Simulation summary

P-type conduction in Cs₂S₂O₈ in P2₁/c, No. 14 was studied in r2SCAN with spin–orbit coupling (remark: The holes are so heavy that they may hop rather than move in bands, which the calculation assumes), where its maximum PF/τ at 300 K equals 1.4 ×10¹⁰ W/(m K² s), its maximum PF/τ at 600 K equals 1.6 ×10¹⁰ W/(m K² s) and its maximum PF/τ at 900 K equals 1.7 ×10¹⁰ W/(m K² s). Holes in Ir2S3 in Pbcn was studied in HSE06 with spin–orbit coupling, where its maximum PF/τ at 300 K equals 6.7 ×10¹⁰ W/(m K² s), its maximum PF/τ at 600 K equals 20 ×10¹⁰ W/(m K² s) and its maximum PF/τ at 900 K equals 33 ×10¹⁰ W/(m K² s). Holes in Ge3Te2Se in Pmmn was studied in HSE06 with spin–orbit coupling, where its maximum power factor per unit relaxation time (PF/τ) for Seebeck magnitudes ≥ 100 μV/K at 300 K equals 9.4 ×10¹⁰ W/(m K² s) and its maximum power factor per unit relaxation time (PF/τ) for Seebeck magnitudes ≥ 100 μV/K at 600 K equals 64 ×10¹⁰ W/(m K² s). P-type conduction in BeSnSb₂ in I-42d, No. 122 was studied in HSE06 with spin–orbit coupling, where its maximum PF/τ at 300 K equals 4.4 ×10¹⁰ W/(m K² s), its maximum PF/τ at 600 K equals 14 ×10¹⁰ W/(m K² s) and its maximum PF/τ at 900 K equals 30 ×10¹⁰ W/(m K² s). P-type conduction in Li₂O₂ in P-62m, No. 189 was studied in HSE06 with spin–orbit coupling, where its maximum PF/τ at 300 K equals 14 ×10¹⁰ W/(m K² s), its maximum PF/τ at 600 K equals 39 ×10¹⁰ W/(m K² s) and its maximum PF/τ at 900 K equals 62 ×10¹⁰ W/(m K² s). Electrons in BaAu2F12 in P-4m2 was studied in HSE06 with spin–orbit coupling, where its maximum PF/τ at 300 K equals 14 ×10¹⁰ W/(m K² s), its maximum PF/τ at 600 K equals 22 ×10¹⁰ W/(m K² s) and its maximum PF/τ at 900 K equals 24 ×10¹⁰ W/(m K² s). Within r2SCAN with spin–orbit coupling, conduction-band electrons in Li₂BeH₄ in P2₁/c, No. 14 is found to have a maximum PF/τ at 300 K of 3.7 ×10¹⁰ W/(m K² s), a maximum PF/τ at 600 K of 10 ×10¹⁰ W/(m K² s) and a maximum PF/τ at 900 K of 16 ×10¹⁰ W/(m K² s). Within r2SCAN with spin–orbit coupling, electrons in Ge3As2P in C2/m (remark: The undoped crystal's own electrons and holes change the coefficient by 10 μV/K or more up to 10¹⁸ per cm³ at 600 K and up to 10¹⁹ at 900 K, and the second set's often at heavier doping and lower temperature too. Those values hang on the gap, and on giving electrons and holes the same relaxation time. r2SCAN usually makes a gap too narrow. HSE06 gives these bands a gap of 0.98 eV) is found to have a maximum PF/τ at 300 K of 17 ×10¹⁰ W/(m K² s), a maximum PF/τ at 600 K of 50 ×10¹⁰ W/(m K² s) and a maximum PF/τ at 900 K of 93 ×10¹⁰ W/(m K² s). Within HSE06 with spin–orbit coupling, holes in In7GaP8 in F-43m is found to have a maximum power factor per unit relaxation time (PF/τ) for Seebeck magnitudes ≥ 100 μV/K at 300 K of 13 ×10¹⁰ W/(m K² s). Within r2SCAN with spin–orbit coupling, holes in CuInSeS in I212121 (remark: The undoped crystal's own electrons and holes change the coefficient by 10 μV/K or more up to 10¹⁸ per cm³ at 300 K, up to 10¹⁹ at 600 K and up to 10²⁰ at 900 K, and the second set's often at heavier doping and lower temperature too. Those values, of which some even have their sign reversed, hang on the gap, and on giving electrons and holes the same relaxation time. r2SCAN usually makes a gap too narrow. HSE06 gives these bands a gap of 0.97 eV) is found to have a maximum PF/τ at 300 K of 16 ×10¹⁰ W/(m K² s), a maximum PF/τ at 600 K of 42 ×10¹⁰ W/(m K² s) and a maximum PF/τ at 900 K of 61 ×10¹⁰ W/(m K² s). Within r2SCAN with spin–orbit coupling, electrons in CaSn4Te5 in Immm (remark: The undoped crystal's own electrons and holes change the coefficient by 10 μV/K or more up to 10¹⁸ per cm³ at 600 K and up to 10¹⁹ at 900 K, and the second set's often at heavier doping and lower temperature too. Those values, of which some even have their sign reversed, hang on the gap, and on giving electrons and holes the same relaxation time. r2SCAN usually makes a gap too narrow. HSE06 gives these bands a gap of 0.40 eV) is found to have a maximum power factor per unit relaxation time (PF/τ) for Seebeck magnitudes ≥ 100 μV/K at 300 K of 12 ×10¹⁰ W/(m K² s) and a maximum power factor per unit relaxation time (PF/τ) for Seebeck magnitudes ≥ 100 μV/K at 600 K of 47 ×10¹⁰ W/(m K² s). Within HSE06 with spin–orbit coupling, p-type conduction in RhSiTe in P2₁/c, No. 14 is found to have a maximum power factor per unit relaxation time (PF/τ) for Seebeck magnitudes ≥ 100 μV/K at 300 K of 25 ×10¹⁰ W/(m K² s). Within HSE06 with spin–orbit coupling, electrons in Ba2Ca2Sb2O in I4/mmm is found to have a maximum PF/τ at 300 K of 2.7 ×10¹⁰ W/(m K² s), a maximum PF/τ at 600 K of 7.1 ×10¹⁰ W/(m K² s) and a maximum PF/τ at 900 K of 12 ×10¹⁰ W/(m K² s). Within HSE06 with spin–orbit coupling, p-type conduction in Ga₂Se₅ in I4/m, No. 87 is found to have a maximum PF/τ at 300 K of 41 ×10¹⁰ W/(m K² s), a maximum PF/τ at 600 K of 71 ×10¹⁰ W/(m K² s) and a maximum PF/τ at 900 K of 84 ×10¹⁰ W/(m K² s). Within HSE06 with spin–orbit coupling, conduction-band electrons in Sr₂OTe in P4/nmm, No. 129 is found to have a maximum PF/τ at 300 K of 3.2 ×10¹⁰ W/(m K² s), a maximum PF/τ at 600 K of 8.7 ×10¹⁰ W/(m K² s) and a maximum PF/τ at 900 K of 15 ×10¹⁰ W/(m K² s). P-type conduction in Sr₂SiSe₂S₂ in P2₁/m, No. 11 was studied in HSE06 with spin–orbit coupling, where its maximum PF/τ at 300 K equals 20 ×10¹⁰ W/(m K² s), its maximum PF/τ at 600 K equals 40 ×10¹⁰ W/(m K² s) and its maximum PF/τ at 900 K equals 55 ×10¹⁰ W/(m K² s). Conduction-band electrons in NbRhSi in Pnma, No. 62 was studied in HSE06 with spin–orbit coupling, where its maximum PF/τ at 300 K equals 0.50 ×10¹⁰ W/(m K² s), its maximum PF/τ at 600 K equals 0.64 ×10¹⁰ W/(m K² s) and its maximum PF/τ at 900 K equals 0.74 ×10¹⁰ W/(m K² s). Conduction-band electrons in α-Bi₂Mo₃O₁₂ was studied in r2SCAN with spin–orbit coupling, where its maximum PF/τ at 300 K equals 6.1 ×10¹⁰ W/(m K² s), its maximum PF/τ at 600 K equals 10 ×10¹⁰ W/(m K² s) and its maximum PF/τ at 900 K equals 11 ×10¹⁰ W/(m K² s). Within HSE06 with spin–orbit coupling, p-type conduction in Ba₃Zn₆Si₄TeO₂₀ in C2/m, No. 12 is found to have a maximum PF/τ at 300 K of 5.8 ×10¹⁰ W/(m K² s), a maximum PF/τ at 600 K of 7.8 ×10¹⁰ W/(m K² s) and a maximum PF/τ at 900 K of 8.6 ×10¹⁰ W/(m K² s). Within HSE06 with spin–orbit coupling, p-type conduction in ordered Cd₀.₁₂₅Zn₀.₈₇₅Se in F-43m, No. 216 is found to have a maximum power factor per unit relaxation time (PF/τ) for Seebeck magnitudes ≥ 100 μV/K at 300 K of 7.0 ×10¹⁰ W/(m K² s). Within r2SCAN with spin–orbit coupling, p-type conduction in Ga₄SnO₇ in Pmn2₁, No. 31 is found to have a maximum PF/τ at 300 K of 12 ×10¹⁰ W/(m K² s), a maximum PF/τ at 600 K of 20 ×10¹⁰ W/(m K² s) and a maximum PF/τ at 900 K of 21 ×10¹⁰ W/(m K² s). Within r2SCAN with spin–orbit coupling, p-type conduction in La₂Zr₂O₇ in C2/m, No. 12 is found to have a maximum PF/τ at 300 K of 17 ×10¹⁰ W/(m K² s), a maximum PF/τ at 600 K of 23 ×10¹⁰ W/(m K² s) and a maximum PF/τ at 900 K of 25 ×10¹⁰ W/(m K² s). Within r2SCAN with spin–orbit coupling, holes in La2MgPtO6 in P21/c is found to have a maximum PF/τ at 300 K of 5.0 ×10¹⁰ W/(m K² s), a maximum PF/τ at 600 K of 8.1 ×10¹⁰ W/(m K² s) and a maximum PF/τ at 900 K of 8.4 ×10¹⁰ W/(m K² s). Conduction-band electrons in Sm₄O₄Se₃ in Amm2, No. 38 was studied in HSE06 hybrid DFT, where its maximum PF/τ at 300 K equals 15 ×10¹⁰ W/(m K² s), its maximum PF/τ at 600 K equals 43 ×10¹⁰ W/(m K² s) and its maximum PF/τ at 900 K equals 71 ×10¹⁰ W/(m K² s).